Formula, Symmetry, Functional, Width of hyperbolic range [eV], Mean interband ε2 from 800 to 2500 nm
intermetallic Pt3Cu3Al2, Pmmm, r2SCAN, 0.00, 47